When HfZn2Al (space group P4/mmm, No. 123) is calculated with r²SCAN, the volume of the conventional unit cell (4 atoms) is 64.44 Å³.